We ran r2SCAN meta-GGA on InRuO4 (P21/c) and found that its elastic modulus c44 is 129 GPa, its elastic modulus c55 is 90.0 GPa, its elastic modulus c66 is 144 GPa, its elastic modulus c15 is 47.0 GPa, its elastic modulus c25 is -13.3 GPa and its elastic modulus c35 is 35.4 GPa.

When double perovskite Ca2LaNbO6 is calculated with r2SCAN meta-GGA, the elastic modulus c44 is 57.0 GPa, the elastic modulus c55 is 63.3 GPa, the elastic modulus c66 is 60.7 GPa, the elastic modulus c15 is 4.0 GPa, the elastic modulus c25 is 20.0 GPa and the elastic modulus c35 is -18.6 GPa.

We ran r2SCAN meta-GGA on γ-P3N5 (Imm2) and found that its elastic modulus c44 is 74.5 GPa, its elastic modulus c55 is 124 GPa and its elastic modulus c66 is 107 GPa.

We ran r2SCAN meta-GGA on Fe6NiPt (Cmmm) and found that its elastic modulus c44 is 66.8 GPa, its elastic modulus c55 is 109 GPa and its elastic modulus c66 is 111 GPa.

We ran r²SCAN+rVV10 on SbAsSe3 (P21/m) and found that its elastic modulus c11 is 45.5 GPa, its elastic modulus c12 is 12.4 GPa, its elastic modulus c13 is 13.1 GPa, its elastic modulus c22 is 45.2 GPa, its elastic modulus c23 is 7.4 GPa and its elastic modulus c33 is 67.0 GPa.

We ran r2SCAN meta-GGA on Ti2NbRh2Al5 (P4/mbm) and found that its elastic modulus c11 is 261 GPa, its elastic modulus c12 is 106 GPa, its elastic modulus c13 is 97.9 GPa, its elastic modulus c33 is 289 GPa, its elastic modulus c44 is 106 GPa and its elastic modulus c66 is 78.5 GPa.

When hexagonal MnNiGa is calculated with r2SCAN meta-GGA, the elastic modulus c11 is 269 GPa, the elastic modulus c12 is 119 GPa, the elastic modulus c13 is 63.6 GPa, the elastic modulus c33 is 231 GPa and the elastic modulus c44 is 50.2 GPa.

When SbO(PO4) (C2/c) is calculated with r2SCAN meta-GGA, the elastic modulus c44 is 28.2 GPa, the elastic modulus c55 is 112 GPa, the elastic modulus c66 is 51.2 GPa, the elastic modulus c15 is 30.0 GPa, the elastic modulus c25 is 31.9 GPa and the elastic modulus c35 is -28.5 GPa.

When TaRhIrCu (F-43m) is calculated with r2SCAN meta-GGA, the elastic modulus c11 is 294 GPa, the elastic modulus c12 is 252 GPa and the elastic modulus c44 is 144 GPa.

When Hf2S (P63/mmc) is calculated with r2SCAN meta-GGA, the elastic modulus c11 is 213 GPa, the elastic modulus c12 is 91.5 GPa, the elastic modulus c13 is 92.3 GPa, the elastic modulus c33 is 289 GPa and the elastic modulus c44 is 105 GPa.

We ran r2SCAN meta-GGA on YbIn3 (Pm-3m) and found that its elastic modulus c11 is 89.5 GPa, its elastic modulus c12 is 32.9 GPa and its elastic modulus c44 is 37.0 GPa.

When Sr3TaAs3O (Pnma) is calculated with r²SCAN+rVV10, the elastic modulus c44 is 13.8 GPa, the elastic modulus c55 is 20.6 GPa and the elastic modulus c66 is 19.4 GPa.

We ran r²SCAN+rVV10 on C4H4ILiO5 (P21/c) and found that its elastic modulus c44 is 7.3 GPa, its elastic modulus c55 is 10.5 GPa, its elastic modulus c66 is 1.6 GPa, its elastic modulus c15 is -0.3 GPa, its elastic modulus c25 is 4.7 GPa and its elastic modulus c35 is -20.6 GPa.

We ran r²SCAN+U+rVV10 on C14H28CoNa2O20 (P-1) and found that its elastic modulus c24 is -2.2 GPa, its elastic modulus c25 is -2.2 GPa, its elastic modulus c26 is -2.5 GPa, its elastic modulus c34 is -18.0 GPa, its elastic modulus c35 is -13.5 GPa and its elastic modulus c36 is 2.8 GPa.

When YScSi2 (Amm2) is calculated with r2SCAN meta-GGA, the elastic modulus c44 is 61.9 GPa, the elastic modulus c55 is 50.4 GPa and the elastic modulus c66 is 108 GPa.

We ran r²SCAN+rVV10 on SnNTe (P21/c) and found that its elastic modulus c11 is 11.9 GPa, its elastic modulus c12 is 0.3 GPa, its elastic modulus c13 is 2.4 GPa, its elastic modulus c22 is 52.2 GPa, its elastic modulus c23 is 27.5 GPa and its elastic modulus c33 is 48.4 GPa.

When SnV3S6 (P63/mcm) is calculated with r2SCAN meta-GGA, the elastic modulus c11 is 132 GPa, the elastic modulus c12 is 24.4 GPa, the elastic modulus c13 is 20.0 GPa, the elastic modulus c33 is 93.8 GPa and the elastic modulus c44 is 28.5 GPa.

When Cu2O3 (Fdd2) is calculated with r2SCAN meta-GGA, the elastic modulus c11 is 270 GPa, the elastic modulus c12 is 81.3 GPa, the elastic modulus c13 is 80.0 GPa, the elastic modulus c22 is 277 GPa, the elastic modulus c23 is 125 GPa and the elastic modulus c33 is 106 GPa.

We ran r²SCAN+U on CoFeV4O12 (P1) and found that its elastic modulus c11 is 116 GPa, its elastic modulus c12 is 46.2 GPa, its elastic modulus c13 is 43.8 GPa, its elastic modulus c22 is 101 GPa, its elastic modulus c23 is 41.5 GPa and its elastic modulus c33 is 95.5 GPa.

When Rb2TcI4Br2 (C2/m) is calculated with r²SCAN+rVV10, the elastic modulus c11 is 19.7 GPa, the elastic modulus c12 is 11.2 GPa, the elastic modulus c13 is 12.2 GPa, the elastic modulus c22 is 24.5 GPa, the elastic modulus c23 is 12.4 GPa and the elastic modulus c33 is 22.8 GPa.

When C14H11N3O2 (P-1) is calculated with r²SCAN+rVV10, the elastic modulus c11 is 26.8 GPa, the elastic modulus c12 is 6.1 GPa, the elastic modulus c13 is 4.9 GPa, the elastic modulus c22 is 18.2 GPa, the elastic modulus c23 is 7.1 GPa and the elastic modulus c33 is 15.5 GPa.

When Ca2HfZrAs4 (P2/m) is calculated with r2SCAN meta-GGA, the elastic modulus c46 is 19.4 GPa.

When CaLaMgNbO6 (Cm) is calculated with r2SCAN meta-GGA, the elastic modulus c44 is 68.3 GPa, the elastic modulus c55 is 84.0 GPa, the elastic modulus c66 is 73.4 GPa, the elastic modulus c15 is -19.8 GPa, the elastic modulus c25 is -7.1 GPa and the elastic modulus c35 is -19.0 GPa.

We ran r²SCAN+U+rVV10 on Rb3VCl6 (C2/c) and found that its elastic modulus c11 is 40.2 GPa, its elastic modulus c12 is 18.8 GPa, its elastic modulus c13 is 15.0 GPa, its elastic modulus c22 is 32.6 GPa, its elastic modulus c23 is 12.9 GPa and its elastic modulus c33 is 32.4 GPa.

We ran r²SCAN+rVV10 on Cs7Fe4S8 (Cc) and found that its elastic modulus c46 is -1.1 GPa.

When La2Ga2Al (C2/m) is calculated with r2SCAN meta-GGA, the elastic modulus c44 is 53.9 GPa, the elastic modulus c55 is 24.4 GPa, the elastic modulus c66 is 40.5 GPa, the elastic modulus c15 is -14.7 GPa, the elastic modulus c25 is 11.1 GPa and the elastic modulus c35 is 1.2 GPa.

We ran r2SCAN meta-GGA on La5MgIr3O16 (P-1) and found that its elastic modulus c24 is 1.1 GPa, its elastic modulus c25 is 3.6 GPa, its elastic modulus c26 is -4.5 GPa, its elastic modulus c34 is -4.2 GPa, its elastic modulus c35 is 1.3 GPa and its elastic modulus c36 is -4.9 GPa.

We ran r2SCAN meta-GGA on CaLa2Sn2 (P4/mbm) and found that its elastic modulus c11 is 90.9 GPa, its elastic modulus c12 is 30.5 GPa, its elastic modulus c13 is 32.2 GPa, its elastic modulus c33 is 89.7 GPa, its elastic modulus c44 is 44.8 GPa and its elastic modulus c66 is 40.8 GPa.

When Ce2Mo2C3 (C2/m) is calculated with r2SCAN meta-GGA, the elastic modulus c46 is -10.2 GPa.

When C6H6N4S2 (P21/c) is calculated with r²SCAN+rVV10, the elastic modulus c44 is 22.4 GPa, the elastic modulus c55 is 12.0 GPa, the elastic modulus c66 is 11.6 GPa, the elastic modulus c15 is -4.2 GPa, the elastic modulus c25 is 2.4 GPa and the elastic modulus c35 is -6.7 GPa.

We ran r2SCAN meta-GGA on orthorhombic GdAlO3 and found that its elastic modulus c11 is 305 GPa, its elastic modulus c12 is 125 GPa, its elastic modulus c13 is 122 GPa, its elastic modulus c22 is 346 GPa, its elastic modulus c23 is 152 GPa and its elastic modulus c33 is 396 GPa.

We ran r2SCAN meta-GGA on Rb2Li5B7O14 (Ama2) and found that its elastic modulus c44 is 36.5 GPa, its elastic modulus c55 is 45.5 GPa and its elastic modulus c66 is 8.1 GPa.